DFT results

Q: What does r2SCAN+rVV10 give for Bi2Te in P-3m1?
A: The unit-cell volume (3 atoms) is 100.1 Å³.

Task: estimate the DFT-r2SCAN result for rhombohedral K3TlPb4O6 (potassium thallium lead oxide) in R3.
Answer: cell volume V (hexagonal axes) 920.2 Å³ and number of formula units Z 3

Q: What does DFT-PBEsol give for tetragonal BaAg2InSe4 (barium silver indium selenide) in I-42m?
A: The unit-cell volume is 420.1 Å³, the number of atoms in the cell is 16 and the volume per atom is 26.25 Å³.

Task: estimate the DFT-PBEsol result for rock-salt ScS in Fm-3m.
Answer: conventional cell volume (Z = 4) 136.4 Å³ and volume per atom 17.05 Å³

Q: What does PET-OMat-S (machine-learned potential) give for trigonal Ge1 Si1 in P-3m1?
A: The conventional cell volume is 175.6 Å³ and the number of formula units Z is 4.

Q: What does vdW-DF3-opt2 give for monoclinic O3 Pd1 Se1 in P2_1/m?
A: The unit cell volume is 150.3 Å³ and the number of formula units Z is 2.

Q: What does DFT-r2SCAN give for orthorhombic ordered Sc0.6Al0.4N in Immm?
A: The unit-cell volume is 203.6 Å³ and the number of atoms in the cell is 20.

Q: What does HSEsol give for hexagonal Hf4InSnN2 (hafnium indium tin nitride) in P-6m2?
A: The unit-cell volume (Z = 1) is 130.3 Å³.

Task: estimate the DFT-PBEsol result for trigonal C2 Hf6 N3 in P-31m.
Answer: unit cell volume 140.1 Å³, number of atoms in the cell 11 and volume per atom 12.74 Å³

Q: What does PET-MAD-S 1.6 (machine-learned potential) give for monoclinic Al2 As5 Ga1 In1 Sb1 in Cm?
A: The volume of the unit cell is 507.9 Å³, the number of atoms in the cell is 20 and the volume per atom is 25.40 Å³.

Q: What does DFT-r2SCAN give for Sc2MgZn3 in P4/mmm?
A: The volume of the conventional unit cell is 108.5 Å³, the number of formula units Z is 1 and the volume per atom is 18.09 Å³.

Q: What does DFT-r2SCAN give for rhombohedral Zn3ScN3 (zinc scandium nitride) in R-3m?
A: The unit cell volume (hexagonal axes, Z = 6) is 481.3 Å³.

Task: estimate the PET-OMAD-S (machine-learned potential) result for triclinic Sr2Se3 (strontium selenide) in P-1.
Answer: conventional cell volume (5 atoms) 145.6 Å³

Q: What does MACE-MPA-0 (machine-learned potential) give for orthorhombic Ba-Pd compound Ba2Pd3 in Immm?
A: The unit cell volume (Z = 2) is 267.0 Å³.

Task: estimate the DFT-r2SCAN result for tetragonal Ba-In-Ga compound BaIn3Ga in I4mm.
Answer: volume of the conventional unit cell (Z = 2) 280.9 Å³

Task: estimate the DFT-r2SCAN result for HfNbSi2 in Pbam.
Answer: unit cell volume (Z = 12) 812.6 Å³ and volume per atom 16.93 Å³